{"compound": "Cs2Ni2RhSe4", "space_group": "C2/m, no. 12", "system": "transition: either", "method": "HSE06 fit to orders", "Curie-Weiss temperature by the fit to orders in HSE06 [K]": -39}